Computed values

Formula, Symmetry, Method, Result
Mg2 Pd3 Zr2, "R3m, rhombohedral", r2SCAN meta-GGA, stiffness coefficient c11 170 GPa; stiffness coefficient c12 84.7 GPa; stiffness coefficient c13 78.9 GPa; stiffness coefficient c33 162 GPa; stiffness coefficient c44 45.0 GPa; stiffness coefficient c14 0.4 GPa
B2S3 (boron sulfide), "Cc, monoclinic", r2SCAN meta-GGA, stiffness coefficient c11 153 GPa; stiffness coefficient c12 34.9 GPa; stiffness coefficient c13 36.4 GPa; stiffness coefficient c22 161 GPa; stiffness coefficient c23 42.3 GPa; stiffness coefficient c33 257 GPa
Al1 Nb5 P2, "I4/mcm, tetragonal", r2SCAN meta-GGA, stiffness coefficient c11 336 GPa; stiffness coefficient c12 123 GPa; stiffness coefficient c13 111 GPa; stiffness coefficient c33 352 GPa; stiffness coefficient c44 120 GPa; stiffness coefficient c66 111 GPa
Sb2O5 (antimony(V) oxide), "Cmmm, orthorhombic", r2SCAN meta-GGA, stiffness coefficient c11 305 GPa; stiffness coefficient c12 165 GPa; stiffness coefficient c13 17.4 GPa; stiffness coefficient c22 375 GPa; stiffness coefficient c23 15.8 GPa; stiffness coefficient c33 662 GPa
Fe1 O5 P1 Zn1, "Cc, monoclinic", r2SCAN+U and HSE06, stiffness coefficient c46 -12.8 GPa
ordered Cs0.4Li0.6Br, "C2/m, monoclinic", r2SCAN+rVV10, stiffness coefficient c11 31.3 GPa; stiffness coefficient c12 16.3 GPa; stiffness coefficient c13 12.9 GPa; stiffness coefficient c22 27.4 GPa; stiffness coefficient c23 9.1 GPa; stiffness coefficient c33 30.0 GPa
Se3 Sr1 Te1, "Pnma, orthorhombic", r2SCAN+rVV10, stiffness coefficient c11 66.3 GPa; stiffness coefficient c12 41.4 GPa; stiffness coefficient c13 39.6 GPa; stiffness coefficient c22 82.8 GPa; stiffness coefficient c23 28.2 GPa; stiffness coefficient c33 86.3 GPa
As1 Fe1 O1, "P2_1/c, monoclinic", r2SCAN meta-GGA, stiffness coefficient c11 205 GPa; stiffness coefficient c12 59.5 GPa; stiffness coefficient c13 80.4 GPa; stiffness coefficient c22 179 GPa; stiffness coefficient c23 50.8 GPa; stiffness coefficient c33 170 GPa